Computed values

According to vdW-DF, tetragonal AlInSrS4 [P4/nbm] has a unit cell volume (14 atoms) of 381.5 Å³ and a volume per atom of 27.25 Å³.
At the DFT-r2SCAN level, trigonal Zr2O [P-3m1] shows a conventional cell volume of 48.21 Å³, a number of formula units Z of 1 and a volume per atom of 16.07 Å³.
According to DFT-PBEsol, tetragonal Cr2Nb [I4_1/amd] has a unit cell volume of 162.1 Å³ and a number of atoms in the cell of 12.
According to DFT (LDA), monoclinic C3H3BrN2S3 [P2_1/m] has a volume of the conventional unit cell of 353.3 Å³ and a number of atoms in the cell of 24.
At the DFT-HSE06 level, monoclinic ordered ScSi1.5Ge1.5 [C2/m] shows a unit-cell volume of 557.5 Å³, a number of atoms in the cell of 32 and a volume per atom of 17.42 Å³.
At the r2SCAN+rVV10 level, tetragonal ZnBa2F6 [I4/mmm] shows a unit cell volume of 265.9 Å³ and a number of formula units Z of 2.
According to DFT-HSE06, orthorhombic ThBi2O4F2 [Cmcm] has a conventional cell volume of 544.7 Å³ and a number of formula units Z of 4.
At the SevenNet-0+D3(BJ) (machine-learned potential) level, monoclinic Ba5N2S2 [C2/m] shows a unit-cell volume of 546.8 Å³ and a number of atoms in the cell of 18.
At the SevenNet-l3i5 (machine-learned potential) level, cubic SnRbF3 [Pm-3m] shows a conventional cell volume of 106.5 Å³, a number of atoms in the cell of 5 and a volume per atom of 21.29 Å³.
At the HSE12s+SOC level, RuPt2Al4 [R-3m] shows a cell volume (hexagonal axes) of 312.2 Å³ and a number of formula units Z of 3.
According to DFT-r2SCAN, trigonal Ti2N2Se [P-3m1] has a cell volume V of 64.18 Å³ and a number of formula units Z of 1.
According to DFT-r2SCAN, monoclinic IrLiSi2O6 [C2/c] has a volume of the unit cell of 424.0 Å³, a number of formula units Z of 4 and a volume per atom of 10.60 Å³.
According to PET-OMAD-S (machine-learned potential), tetragonal ZnGeTe2 [P4/mmm] has a cell volume (Z = 1) of 95.88 Å³.
According to EAM (force field), AuCu2 [Fd-3m] has a cell volume (Z = 8) of 325.6 Å³ and a volume per atom of 13.57 Å³.
According to MACE-MPA-0 (machine-learned potential), tetragonal PdCo2Fe4Mn [P4/mmm] has a unit cell volume of 197.4 Å³, a number of formula units Z of 2 and a volume per atom of 12.33 Å³.
At the r2SCAN+U level, triclinic Mn2LiGeO6 [P-1] shows a unit cell volume of 207.0 Å³ and a number of formula units Z of 2.
According to DFT-PBE, Ag2NiSn [Pm] has a cell volume of 139.7 Å³ and a number of atoms in the cell of 8.
At the DFT-r2SCAN level, tetragonal Bi2Sc3Te [I4/mmm] shows a unit cell volume (12 atoms) of 319.0 Å³.
At the optB88-vdW level, Co2MnGe [Fm-3m] shows a volume of the unit cell of 187.5 Å³ and a number of atoms in the cell of 16.
At the PET-OMat-S (machine-learned potential) level, orthorhombic FePt2Co2 [Imm2] shows a unit cell volume (Z = 2) of 131.9 Å³.
According to r2SCAN+rVV10, 1T-HfS2 [P-3m1] has a cell volume (Z = 1) of 66.78 Å³.
At the r2SCAN+D4 level, monoclinic NbTiTe4 [C2/m] shows a unit cell volume of 331.6 Å³ and a number of formula units Z of 2.
According to DFT-r2SCAN, orthorhombic PtNiFe [Cmmm] has a unit-cell volume (Z = 4) of 154.1 Å³ and a volume per atom of 12.84 Å³.
At the DFT-PBEsol level, hexagonal SnInTi4 [P-6m2] shows a unit cell volume (6 atoms) of 106.3 Å³ and a volume per atom of 17.72 Å³.
At the HISS level, monoclinic InFeAg2O4 [C2/m] shows a cell volume V of 215.3 Å³ and a number of formula units Z of 2.
At the DFT-PBE level, cubic yttrium hexaboride [Pm-3m] shows a cell volume of 68.82 Å³, a number of atoms in the cell of 7 and a volume per atom of 9.832 Å³.
At the r2SCAN+rVV10 level, In2SbTe2 [P-3m1] shows a cell volume of 349.3 Å³, a number of atoms in the cell of 10 and a volume per atom of 34.93 Å³.
According to rev-vdW-DF2, orthorhombic arsenic(V) oxide has a cell volume (28 atoms) of 348.9 Å³.
According to DFT-r2SCAN, monoclinic Al4MgGeN6 [P2_1] has a unit cell volume (Z = 2) of 259.4 Å³.
According to DFT-r2SCAN, trigonal In2CdRh3 [P-3m1] has a unit-cell volume of 97.98 Å³ and a number of atoms in the cell of 6.
At the DFT-PBEsol level, HgGe2O5 [P-1] shows a conventional cell volume of 188.7 Å³, a number of formula units Z of 2 and a volume per atom of 11.80 Å³.
At the DFT-r2SCAN level, cubic BiLa8P6S [Fm-3m] shows a volume of the conventional unit cell of 1833 Å³ and a number of atoms in the cell of 64.